First-principles data

compound  symmetry  system  theory  remark  result
Ag₃AsO₄ (silver arsenate)  R3c, rhombohedral  -  r2SCAN meta-GGA  -  electronic contribution to the dielectric constant 4.90; ionic dielectric constant ε_ion 11.9; refr. index 2.21; optical anisotropy Δn 0.023; sub-gap reflectivity R 0.143; electronic polarizability 15.6 Å³ per formula unit
Rh₇Sn  Fm3̄m, cubic  -  r2SCAN+SOC  -  electronic DOS in a window of about ±0.4 eV centered on the Fermi energy 1.047 states/eV per atom
BaIrSnGe₂  I4mm, tetragonal  -  r2SCAN meta-GGA  -  average atomic basin volume of barium from Bader analysis 24.9 Å^3; average atomic basin volume of iridium from Bader analysis 24.9 Å^3; average atomic basin volume of tin from Bader analysis 24.9 Å^3; average atomic basin volume of germanium from Bader analysis 20.2 Å^3
tetragonal lead titanate  P4mm, tetragonal  +2% biaxial strain in the (110) plane  GW (G0W0 from HSE06)  -  calculated band gap Eg 3.9 eV
Ba₅P₄  Pnma, orthorhombic  -  r2SCAN+rVV10  -  calculated minimum direct band gap 1.32 eV
Cu₂Ga₂TeS₃  C2, monoclinic  Ga-site Si (Si_{Ga})  r2SCAN with HSE06 band edges  further charges may be stable  luminescence band width at 300 K for capture of a hole by the defect with charge -1 0.36 eV
MgAgLa₄HgSn  Pmmm, orthorhombic  -  r2SCAN meta-GGA  -  average distance between Ag and its 14 nearest neighbours 3.609 Å
HfTiZnN  P2/m, monoclinic  1 + 1 superlattice  PET-OMAD-S (machine-learned potential)  -  volume per atom 14 Å3/atom
SiO2  P6322  Mg substituting for Si, 8.33% Mg  r2SCAN meta-GGA  -  net spin magnetization integrated over the cell 2 μB; maximum local spin moment 0.379 μB
double perovskite Cs₂NaTbCl₆  -  holes  r2SCAN with spin–orbit coupling  -  maximum PF/τ at 300 K 25 ×10¹⁰ W/(m K² s); maximum PF/τ at 600 K 37 ×10¹⁰ W/(m K² s); maximum PF/τ at 900 K 41 ×10¹⁰ W/(m K² s)
Mn(HSO₄)₂ (manganese(II) hydrogen sulfate)  P2₁/c, monoclinic  -  r2SCAN+U  -  hydrostatic pressure coefficient of the energy gap -63.4 meV/GPa; calculated band gap volume deformation potential 1.67 eV; calculated derivative of the smallest direct gap with respect to ln V 0.49 eV; logarithmic derivative of the magnetic moment with respect to volume 0.01; incompressibility K 26.4 GPa
Magnéli phase Ti₉O₁₇  -  -  r2SCAN+U  -  logarithmic derivative of the magnetic moment with respect to volume 0.39; incompressibility K 203 GPa